[r²SCAN] Hf6RuSn2 (P-62m): volume of the conventional unit cell = 188.8 Å³, number of formula units Z = 1, volume per atom = 20.98 Å³